Computed values

## ZnVSi<sub>2</sub>O<sub>6</sub> (C2/c)
r2SCAN+U results
average net Bader charge per Zn atom: 1.36 e
average net Bader charge per V atom: 1.56 e
average net Bader charge per Si atom: 3.33 e
average net Bader charge per O atom: -1.60 e